DFT results

formula  symmetry  theory  result
Sn₂PbCaO₆  Pmm2, orthorhombic  DFT (r2SCAN)  volume of the unit cell 135.0 Å³; number of formula units Z 1
cubic perovskite barium germanate  -  DFT (PBEsol)  volume of the unit cell 59.75 Å³; number of atoms in the cell 5
Ag₃PdZr₄  P4/mmm, tetragonal  MACE-MPA-0 (machine-learned potential)  volume of the unit cell 157.5 Å³; number of atoms in the cell 8
CrMoW₂V  P2₁/m, monoclinic  DFT (r2SCAN)  volume of the unit cell (10 atoms) 144.9 Å³
NiLiSbO₄  Imma, orthorhombic  hybrid DFT (HSE06)  volume of the unit cell 312.5 Å³; number of formula units Z 4
GaInAs₂  Pna2₁, orthorhombic  r2SCAN+rVV10  volume of the unit cell 402.2 Å³; number of formula units Z 4; volume per atom 25.14 Å³
SiSn  R-3m, rhombohedral  DFT (LDA)  volume of the unit cell (hexagonal axes) 615.3 Å³; number of formula units Z 12
CsPbCl3  Cmcm  PET-OMat-S (machine-learned potential)  volume of the unit cell (20 atoms) 714.2 Å³; volume per atom 35.71 Å³
MgCsP  P6₃/mmc, hexagonal  DFT (PBE)  volume of the unit cell 197.9 Å³; number of formula units Z 2; volume per atom 32.99 Å³
cesium bifluoride  I4/mcm, tetragonal  DFT (LDA)  volume of the unit cell (Z = 4) 263.5 Å³; volume per atom 16.47 Å³
BaSrPb2Br8  P-1  r2SCAN+rVV10+SOC  volume of the unit cell 443.2 Å³; number of formula units Z 1
YCoO3  Pnma  PBE+U  volume of the unit cell 209.4 Å³; number of atoms in the cell 20; volume per atom 10.47 Å³
GaZnIr₂Sc₄  R-3m, rhombohedral  DFT (r2SCAN)  volume of the unit cell (hexagonal axes, 24 atoms) 418.1 Å³; volume per atom 17.42 Å³
HgPd₂  I4₁/amd, tetragonal  r2SCAN+rVV10  volume of the unit cell 391.2 Å³; number of formula units Z 8; volume per atom 16.30 Å³
TaHfGe  Ima2, orthorhombic  hybrid DFT (HSE06)  volume of the unit cell (12 atoms) 214.4 Å³
InMnCo₂  Fm-3m, cubic  DFT (r2SCAN)  volume of the unit cell 220.3 Å³; number of atoms in the cell 16
BaSrTiNbO6  F-43m  DFT (r2SCAN)  volume of the unit cell 516.8 Å³; number of formula units Z 4
ThPr₂S₅  Pnma, orthorhombic  DFT (r2SCAN)  volume of the unit cell (Z = 4) 768.3 Å³
AlGa₂NAs₂  Cm, monoclinic  SOGGA11  volume of the unit cell 217.9 Å³; number of atoms in the cell 12
C15 Mg₂Gd  -  DFT (r2SCAN)  volume of the unit cell 635.8 Å³; number of atoms in the cell 24; volume per atom 26.49 Å³
VMo₂TiTe₈  Pm, monoclinic  PBE+D3(BJ)  volume of the unit cell (12 atoms) 287.5 Å³
Al₂GaInS₆  Cm, monoclinic  DFT (LDA)  volume of the unit cell 458.9 Å³; number of atoms in the cell 20
Nb2MoO6  P42/mnm  DFT (PBEsol)  volume of the unit cell 205.1 Å³; number of atoms in the cell 18
InW₉  P4/mmm, tetragonal  DFT (r2SCAN)  volume of the unit cell 163.9 Å³; number of formula units Z 1